{"compound": "Ba2HoPaO6", "space_group": "Fm-3m", "method": "r²SCAN shifted to the HSE06 gap", "remark": "4f levels left out", "refractive index at long wavelengths": 1.92, "electronic permittivity": 3.70, "refractive index at 589 nm": 1.95, "Abbe number": 46, "onset of direct absorption at 1 per μm [eV]": 6.18, "computed onset above band gap [eV]": 0.68}
{"compound": "CaScF5", "space_group": "C2/c", "method": "r2SCAN meta-GGA", "field gradient Vzz (Ca) [×10²¹ V/m²]": -3.26, "field gradient's asymmetry (Ca)": 0.29, "quadrupole coupling size (Ca) [MHz]": 3.22, "highest NQR line (Ca) [MHz]": 0.684, "field gradient Vzz (Sc) [×10²¹ V/m²]": 4.37, "field gradient's asymmetry (Sc)": 0.69}
{"compound": "A15 Zr3Hg", "method": "r2SCAN meta-GGA", "superconducting temperature at other mu star (0.10) [K]": 0.16, "superconducting temperature at other mu star (0.16) [K]": 0.00}
{"compound": "NH4FeMo2O8", "space_group": "Pnma", "method": "r²SCAN+U", "formation energy [eV/atom]": -1.45}
{"compound": "α-Mg2C3", "system": "lithium at the magnesium position, 1 in 16", "method": "vdW-DF-cx", "remark": "doubtful: the moment doesn't fit the electron count, so bands are partly filled on this k-mesh", "computed widest gap near the Fermi level [eV]": 1.492, "computed gap between filled and empty levels [eV]": 0.000}
{"compound": "BaYAgTe3", "space_group": "Cmcm", "method": "r²SCAN+rVV10", "rms displacement along one axis at 0 K (Ag) [Å]": 0.049, "rms displacement along one axis at 0 K (Ba) [Å]": 0.044, "rms displacement along one axis at 0 K (Y) [Å]": 0.043, "rms displacement along one axis at 0 K (Te) [Å]": 0.040}
{"compound": "CsPaSe2", "space_group": "P21/m", "method": "HSE06 hybrid DFT", "computed least direct gap [eV]": 0.78}
{"compound": "Hg2(AsO4)F", "space_group": "C2/c", "system": "Hg vacancy, site 8f at 0.15 0.39 0.84, in equilibrium with the phases into which the crystal would decompose", "method": "r²SCAN with HSE06 band edges", "formation energy with Fermi level at valence band top (charge +1) [eV]": 2.96, "formation energy with Fermi level at valence band top (charge -1) [eV]": 4.40, "formation energy with Fermi level at valence band top (charge -2) [eV]": 5.53}
{"compound": "Hf3GeO8", "space_group": "I-42m", "system": "niobium at the hafnium position, site 4d at 0 0.5 0.25", "method": "r²SCAN with HSE06 band edges", "remark": "further charges may be stable", "emission width at 300 K (hole capture at charge 0) [eV]": 0.67}
{"compound": "TbNiC2", "space_group": "Amm2", "method": "r2SCAN meta-GGA", "resistivity at 300 K (a) [μΩ cm]": 37, "resistivity at 300 K (b) [μΩ cm]": 94, "resistivity at 300 K (c) [μΩ cm]": 140}
{"compound": "CaPd2Ag10", "space_group": "Fmmm", "method": "r2SCAN meta-GGA", "quadrupole coupling size (Pd) [MHz]": 78.0, "highest NQR line (Pd) [MHz]": 21.5}
{"compound": "B3P2Sb", "space_group": "P3m1", "method": "sX-LDA", "computed band gap [eV]": 0.50}